Simulation summary

Formula, Symmetry, Theory, Result
triclinic C14H10N2O4S, "P-1, No. 2", r2SCAN+rVV10, number of 2p electrons per nitrogen atom in filled states 2.5; DOS-weighted average of E − E_VBM over occupied N 2p states -6.45 eV; number of 3p electrons per sulfur atom in filled states 1.5; DOS-weighted average of E − E_VBM over occupied S 3p states -7.59 eV
tetragonal Y3Rh2Pt, "P4/mmm, No. 123", DFT-r2SCAN, number of 4d electrons per yttrium atom in filled states 2.0; centre of gravity of the occupied Y 4d states with respect to the Fermi energy -2.73 eV; number of 4d electrons per rhodium atom in filled states 8.4; centre of gravity of the occupied Rh 4d states with respect to the Fermi energy -2.46 eV; number of 5d electrons per platinum atom in filled states 9.0; centre of gravity of the occupied Pt 5d states with respect to the Fermi energy -3.68 eV
hexagonal Pd2As, -, DFT-r2SCAN, number of 4d electrons per palladium atom in filled states 9.2; centre of gravity of the occupied Pd 4d states with respect to the Fermi energy -3.44 eV; number of 4s electrons per arsenic atom in filled states 1.7; centre of gravity of the occupied As 4s states with respect to the Fermi energy -12.04 eV; number of 4p electrons per arsenic atom in filled states 3.5; centre of gravity of the occupied As 4p states with respect to the Fermi energy -4.94 eV
Mg2Ag5Zn, Pbam, DFT-r2SCAN, number of 4d electrons per silver atom in filled states 9.9; centre of gravity of the occupied Ag 4d states with respect to the Fermi energy -5.23 eV; number of 3d electrons per zinc atom in filled states 10; centre of gravity of the occupied Zn 3d states with respect to the Fermi energy -7.67 eV
triclinic C28H18Cl6Cu2N2O16, "P-1, No. 2", r2SCAN+rVV10, number of 2p electrons per nitrogen atom in filled states 3.2; DOS-weighted average of E − E_VBM over occupied N 2p states -7.06 eV; number of 1s electrons per hydrogen atom in filled states 0.5; DOS-weighted average of E − E_VBM over occupied H 1s states -7.20 eV; number of 3d electrons per copper atom in filled states 9.2; DOS-weighted average of E − E_VBM over occupied Cu 3d states -2.70 eV
tetragonal LaNiIrGa2, "I-4m2, No. 119", DFT-r2SCAN, number of 5d electrons per iridium atom in filled states 8.0; centre of gravity of the occupied Ir 5d states with respect to the Fermi energy -2.88 eV; number of 4s electrons per gallium atom in filled states 1.1; centre of gravity of the occupied Ga 4s states with respect to the Fermi energy -7.04 eV; number of 4p electrons per gallium atom in filled states 2.3; centre of gravity of the occupied Ga 4p states with respect to the Fermi energy -2.99 eV
hexagonal BaCaGa2Si2, "P6_3/mmc, No. 194", DFT-r2SCAN, number of 5p electrons per barium atom in filled states 6.0; centre of gravity of the occupied Ba 5p states with respect to the Fermi energy -13.88 eV; number of 4s electrons per gallium atom in filled states 1.1; centre of gravity of the occupied Ga 4s states with respect to the Fermi energy -7.49 eV; number of 4p electrons per gallium atom in filled states 2.6; centre of gravity of the occupied Ga 4p states with respect to the Fermi energy -3.38 eV
monoclinic Y6IrTe5, "C2/m, No. 12", r2SCAN+rVV10, number of 4d electrons per yttrium atom in filled states 2.1; centre of gravity of the occupied Y 4d states with respect to the Fermi energy -2.82 eV; number of 5d electrons per iridium atom in filled states 7.9; centre of gravity of the occupied Ir 5d states with respect to the Fermi energy -2.85 eV; number of 5s electrons per tellurium atom in filled states 1.7; centre of gravity of the occupied Te 5s states with respect to the Fermi energy -12.25 eV
trigonal Tl2Sn(PO4)2, "P-3, No. 147", DFT-r2SCAN, number of 6s electrons per thallium atom in filled states 1.9; DOS-weighted average of E − E_VBM over occupied Tl 6s states -2.42 eV; number of 6p electrons per thallium atom in filled states 0.5; DOS-weighted average of E − E_VBM over occupied Tl 6p states -2.75 eV; number of 5s electrons per tin atom in filled states 0.6; DOS-weighted average of E − E_VBM over occupied Sn 5s states -8.36 eV
hexagonal Ti4C2SeS, "P-6m2, No. 187", DFT-r2SCAN, number of 3d electrons per titanium atom in filled states 2.8; centre of gravity of the occupied Ti 3d states with respect to the Fermi energy -3.09 eV; number of 2p electrons per carbon atom in filled states 3.4; centre of gravity of the occupied C 2p states with respect to the Fermi energy -3.63 eV; number of 4p electrons per selenium atom in filled states 4.6; centre of gravity of the occupied Se 4p states with respect to the Fermi energy -4.77 eV
Rh2GaSi, P4/mmm, DFT-r2SCAN, number of 4d electrons per rhodium atom in filled states 8.4; centre of gravity of the occupied Rh 4d states with respect to the Fermi energy -3.52 eV; number of 4s electrons per gallium atom in filled states 1.0; centre of gravity of the occupied Ga 4s states with respect to the Fermi energy -7.75 eV; number of 4p electrons per gallium atom in filled states 2.1; centre of gravity of the occupied Ga 4p states with respect to the Fermi energy -4.71 eV
rhombohedral Cr3Nb(PO4)6, "R3, No. 146", r2SCAN+U, number of 3d electrons per chromium atom in filled states 3.9; DOS-weighted average of E − E_VBM over occupied Cr 3d states -3.58 eV; number of 4d electrons per niobium atom in filled states 2.5; DOS-weighted average of E − E_VBM over occupied Nb 4d states -5.13 eV; number of 3p electrons per phosphorus atom in filled states 1.0; DOS-weighted average of E − E_VBM over occupied P 3p states -5.60 eV